1. Sr3InO (C2/c, monoclinic): r2SCAN+rVV10 elastic stiffness C44 14.9 GPa, elastic stiffness C55 7.8 GPa, elastic stiffness C66 13.5 GPa, elastic stiffness C15 4.6 GPa, elastic stiffness C25 2.7 GPa, elastic stiffness C35 -7.8 GPa
2. Pt5GeAs (P4/mmm, tetragonal): r²SCAN elastic stiffness C11 233 GPa, elastic stiffness C12 208 GPa, elastic stiffness C13 173 GPa, elastic stiffness C33 245 GPa, elastic stiffness C44 2.8 GPa, elastic stiffness C66 104 GPa
3. Mn2Ni3P (R-3m, rhombohedral): r²SCAN elastic stiffness C11 285 GPa, elastic stiffness C12 90.1 GPa, elastic stiffness C13 102 GPa, elastic stiffness C33 381 GPa, elastic stiffness C44 100 GPa, elastic stiffness C14 8.7 GPa
4. RhPt2Bi4 (C2/m, monoclinic): r²SCAN elastic stiffness C44 40.3 GPa, elastic stiffness C55 36.8 GPa, elastic stiffness C66 34.8 GPa, elastic stiffness C15 -16.4 GPa, elastic stiffness C25 2.9 GPa, elastic stiffness C35 12.2 GPa